First-principles data

Task: estimate the MACE-MPA-0 (machine-learned potential) result for FeMgO2 [C2/m] (remark: not the ground state).
Answer: volume of the conventional unit cell 82.83 Å³ and number of atoms in the cell 8

Task: estimate the SevenNet-0 (machine-learned potential) result for rhombohedral Li3Ga2 [R-3m, no. 166].
Answer: volume of the conventional unit cell (hexagonal axes, Z = 3) 228.6 Å³

Q: What does r²SCAN give for orthorhombic BaMgH4 [Cmcm, no. 63]?
A: The volume of the conventional unit cell (Z = 4) is 324.0 Å³ and the volume per atom is 13.50 Å³.

Q: What does r²SCAN give for ReB2-type RuB2 [P6_3/mmc, no. 194]?
A: The volume of the conventional unit cell is 53.22 Å³ and the number of formula units Z is 2.